Task: estimate the PET-MAD-S 1.6 (machine-learned potential) result for RbAlSbH [R3m, No. 160] (remark: without LO-TO splitting).
Answer: highest zone-center phonon frequency 1600 cm⁻¹

Task: estimate the r2SCAN result for MgZn2MoN4 [I-42m, No. 121] (remark: without LO-TO splitting).
Answer: highest zone-center phonon frequency 860 cm⁻¹

Q: What does PET-MAD-S 1.6 (machine-learned potential) give for Au6PbBi [Pmm2] (remark: doubtful: it relaxed to a cell whose proportions differ from the given one's by over 8%; without LO-TO splitting)?
A: The highest zone-center phonon frequency is 129 cm⁻¹.

Task: estimate the r2SCAN result for Zn4SiS6 [Cc] (remark: without LO-TO splitting).
Answer: highest zone-center phonon frequency 601 cm⁻¹

Task: estimate the r2SCAN result for γ-ZrH [P42/mmc, No. 131] (remark: without LO-TO splitting).
Answer: highest zone-center phonon frequency 1317 cm⁻¹

Task: estimate the r2SCAN result for elpasolite Rb2NaAlF6 [Fm-3m, No. 225] (remark: without LO-TO splitting).
Answer: highest zone-center phonon frequency 560 cm⁻¹

Task: estimate the HISS result for TiCo3B [Pm-3m, No. 221] (remark: without LO-TO splitting).
Answer: highest zone-center phonon frequency 758 cm⁻¹

Task: estimate the rev-vdW-DF2 result for hcp Ru [P63/mmc] (remark: without LO-TO splitting).
Answer: highest zone-center phonon frequency 261 cm⁻¹